DFT results

MnCrGeO6 (P42nm) | r²SCAN+U | electric field gradient (EFG) Vzz at manganese nuclei: 1.43 ×10²¹ V/m² | (Vxx − Vyy)/Vzz at the Mn site: 0.56 | modulus of the manganese nuclear quadrupole coupling e²Qq/h: 11.4 MHz | highest zero-field quadrupole resonance frequency of the Mn nuclei: 3.23 MHz | electric field gradient (EFG) Vzz at chromium nuclei: -9.50 ×10²¹ V/m² | (Vxx − Vyy)/Vzz at the Cr site: 0.22
triclinic ordered BaSn0.25Ge0.75O3 (P1), (001) in-plane biaxial strain of +1% | HSE06 hybrid DFT | unit-cell edge length a: 4.552 Å | b lattice parameter: 5.937 Å | lattice constant c: 13.08 Å | crystal density: 5.064 g/cc | mean nearest-neighbour distance: 1.950 Å | distance from germanium to the closest atom in its first coordination shell: 1.718 Å
orthorhombic rubidium thallium aluminum arsenide Rb2TlAlAs2 (Ibam) | r²SCAN+rVV10 | calculated SOC-corrected minimum direct gap: 0.68 eV
orthorhombic zirconium tungsten boride Zr5W9B9 (Cmcm), NSP calculation | r2SCAN meta-GGA | crystal density: 12.54 g/cc | E_coh per atom: 7.35 eV per atom | N(EF): 0.218 per eV per atom
tetragonal cesium silver oxide CsAgO (I4/mmm) | r²SCAN with spin–orbit coupling | spin-orbit-induced spin splitting in the valence band: 0.00 meV | valence-band spin-splitting constant: 0.00 eV Å | conduction band spin-splitting energy: 0.00 meV | linear spin-splitting coefficient of the conduction band: 0.00 eV Å
monoclinic CuMnP2S6 (C2) | r²SCAN+rVV10 | B0: 33 GPa
trigonal thallium neptunium tin bromide TlNpSnBr6 (P-31c) | r²SCAN+U | mean Bader charge on thallium atoms: 0.74 e | mean Bader charge on neptunium atoms: 1.99 e | mean Bader charge on tin atoms: 1.21 e | mean Bader charge on bromine atoms: -0.66 e
monoclinic strontium ruthenium oxide Sr4Ru4O11 (Pm) | r2SCAN meta-GGA | mean Bader charge on strontium atoms: 1.61 e | mean Bader charge on ruthenium atoms: 1.59 e | mean Bader charge on oxygen atoms: -1.16 e
ScZrC2 (R-3m), (10-14) surface | r2SCAN meta-GGA | work function: 4.30 eV
CaF2(110) on top of KO(110) | r²SCAN+rVV10 | interfacial work of separation: 0.784 J m⁻² | shortest interfacial contact distance: 2.23 Å | interface dipole: 0.407 eV
rhombohedral scandium copper silicide ScCu4Si2 (R-3m) | r2SCAN meta-GGA | occupation n_3d per Sc atom: 1.9 | Sc 3d-band center vs. EF (occupied states): -2.08 eV | occupation n_3d per Cu atom: 9.7 | Cu 3d-band center vs. EF (occupied states): -3.51 eV | occupation n_3p per Si atom: 3.6 | Si 3p-band center vs. EF (occupied states): -3.49 eV
triclinic AlGaHgS3Se (P1), -3% biaxial strain parallel to (010), zero out-of-plane strain | DFT-LDA | calculated Eg: 1.57 eV
monoclinic C7H5FO2 (fluorobenzoic acid) (P2_1/c) | r²SCAN+rVV10 | electron effective mass along b: 1.5 mₑ | electron effective mass along the a axis: 8.1 mₑ
TaP(103) on top of KSmS2(10-14), coincidence cell 2 | r²SCAN+rVV10 (remark: this method failed a lab check: work of separation) | interfacial work of separation: 0.621 J m⁻²
Hf2VS4Se2 (P3m1), on the lattice of Mo2VS4Se2 | rev-vdW-DF2 | total magnetic moment per atom: 0.09 μ_B/atom
CrI2·2H2O (C2/m) | r²SCAN+U+rVV10 | Cr-site μ_spin magnitude (incl. SOC): 3.12 μ_B | total spin magnetic moment with spin-orbit coupling: 4.00 μB per formula unit
orthorhombic Ag2CdGeS4 (Pmn2_1) | r2SCAN meta-GGA | large-polaron binding energy for holes: 31 meV | Fröhlich polaron binding energy Ep (electron): 14 meV
rhombohedral intermetallic SrPd4In2Ga (R-3m) | r2SCAN meta-GGA | ε2^inter(3 eV): 7.7 | ε2^inter(5 eV): 4.6
I4/mmm In(101) on Pm-3m CuAu3(100), fit 3 | r²SCAN+rVV10 | interfacial work of separation: 2.23 J m⁻² | shortest interfacial contact distance: 2.70 Å | V_CPD: -0.961 eV
rhombohedral palladium platinum telluride PdPtTe3 (R-3m) | r²SCAN+rVV10 | occupation n_5p per Te atom: 4.1 | Te 5p-band center vs. EF (occupied states): -3.67 eV
orthorhombic scandium molybdenum nitride ScMoN3 (Ama2), (100) in-plane biaxial strain of +1.5% | r2SCAN meta-GGA | mean atomic volume: 13.3 A^3/atom
monoclinic potassium yttrium chloride KYCl4 (P2/c) | HSE06 hybrid DFT | calculated direct gap Eg^dir: 6.28 eV | bandgap calculated with spin–orbit coupling (SOC): 6.18 eV
cubic GeTe(100) on top of SnF3(100) | r²SCAN+rVV10 | interfacial work of separation: 0.217 J m⁻² | shortest interfacial contact distance: 2.49 Å | interface dipole: -0.0498 eV
LiZnP3O9 (P212121) | r2SCAN meta-GGA | modulus of rigidity (G): 45.3 GPa | elastic modulus: 116 GPa | negative ratio of transverse to axial strain: 0.28 | crystal density: 3.34 g/cc | bulk modulus B: 85.8 GPa | A^U: 0.25